| Crystal | Space group | Theory | Result |
|---|---|---|---|
| SrCaTc2O8 | I-4 | DFT-r2SCAN | electron density of states mass 2.6 m_e; effective density of conduction states at 300 K 1.1e+20 per cm³; distance to the next conduction band of its spin 0.38 eV; distance to the conduction bottom of the other spin 0.07 eV; hole mass 7.4 m_e; hole density of states mass 9.8 m_e |
| Rb₂LiBO₃ | C2, monoclinic | DFT-r2SCAN | electron density of states mass 0.49 m_e; effective density of conduction states at 300 K 8.6e+18 per cm³; distance to the next conduction band 1.66 eV; hole mass 15 m_e; hole density of states mass 21 m_e; effective density of valence states at 300 K 2.4e+21 per cm³ |
| Ba3ScP3 | Pnma | r2SCAN+rVV10 | electron density of states mass 2.1 m_e; effective density of conduction states at 300 K 7.7e+19 per cm³; distance to the next conduction band 0.00 eV; hole mass 2.8 m_e; hole density of states mass 3.1 m_e; effective density of valence states at 300 K 1.4e+20 per cm³ |
| Cs6CaCl8 | R-3 | r2SCAN+rVV10 | electron density of states mass 0.50 m_e; effective density of conduction states at 300 K 9e+18 per cm³; distance to the next conduction band 0.88 eV; hole mass 9.5 m_e; hole density of states mass 12 m_e; effective density of valence states at 300 K 1e+21 per cm³ |
| C₁₄H₁₈N₂OS | P1̄, triclinic | r2SCAN+rVV10 | electron density of states mass 4.8 m_e; effective density of conduction states at 300 K 2.6e+20 per cm³; distance to the next conduction band 0.04 eV; hole mass 7.1 m_e; hole density of states mass 6.2 m_e; effective density of valence states at 300 K 3.9e+20 per cm³ |
| CuCrZrS₄ | P2, monoclinic | DFT-r2SCAN | electron density of states mass 1.6 m_e; effective density of conduction states at 300 K 4.9e+19 per cm³; distance to the next conduction band of its spin 0.06 eV; hole mass 1.3 m_e; hole density of states mass 2.0 m_e; effective density of valence states at 300 K 7.4e+19 per cm³ |
| NaNiHP₂O₇ | P1̄, triclinic | r2SCAN+U | electron density of states mass 22 m_e; effective density of conduction states at 300 K 2.6e+21 per cm³; distance to the next conduction band of its spin 0.01 eV; hole mass 33 m_e; hole density of states mass 15 m_e; effective density of valence states at 300 K 1.5e+21 per cm³ |
| RbDyMgTe3 | Cmcm | r2SCAN+rVV10 | electron density of states mass 0.65 m_e; effective density of conduction states at 300 K 1.3e+19 per cm³; distance to the next conduction band 0.21 eV; hole mass 0.57 m_e; hole density of states mass 0.88 m_e; effective density of valence states at 300 K 2.1e+19 per cm³ |
| Sr₂Co₂O₅ | P4/mmm, tetragonal | r2SCAN+U | electron density of states mass 0.75 m_e; effective density of conduction states at 300 K 1.6e+19 per cm³; distance to the next conduction band of its spin 0.20 eV; hole mass 4.3 m_e; hole density of states mass 4.1 m_e; effective density of valence states at 300 K 2.1e+20 per cm³ |
| Ca₂Mn₃O₈ | C2/m, monoclinic | r2SCAN+U | electron density of states mass 3.7 m_e; effective density of conduction states at 300 K 1.8e+20 per cm³; distance to the next conduction band of its spin 0.26 eV; distance to the conduction bottom of the other spin 0.67 eV; hole mass 6.9 m_e; hole density of states mass 5.8 m_e |
| Cs₂WBr₆ | Fm3̄m, cubic | r2SCAN+U+rVV10 | electron density of states mass 4.5 m_e; effective density of conduction states at 300 K 2.4e+20 per cm³; distance to the next conduction band of its spin 0.99 eV; hole mass 4.5 m_e; hole density of states mass 4.5 m_e; effective density of valence states at 300 K 2.4e+20 per cm³ |
| CdTc₂O₈ | P3̄m1, trigonal | r2SCAN+rVV10 | electron density of states mass 12 m_e; effective density of conduction states at 300 K 1.1e+21 per cm³; distance to the next conduction band 0.00 eV; hole mass 4.1 m_e; hole density of states mass 14 m_e; effective density of valence states at 300 K 1.3e+21 per cm³ |